compound & space group & case & functional & direction-averaged lattice contribution to the thermal conductivity at 300 K [W/m·K] & κ$_{L}$ (⊥ c, 300 K) [W/m·K] & lattice thermal conductivity parallel to c (300 K) [W/m·K] & mean phonon thermal conductivity κ$_{ph}$ at 300 K, excluding phonon-isotope scattering [W/m·K] \\
\hline
Zn2SSe & P3m1 & +0.5% biaxial strain in the (0001) plane & PET-OMAD-S (machine-learned potential) & 16.26 & 17.35 & 14.07 & 17.01 \\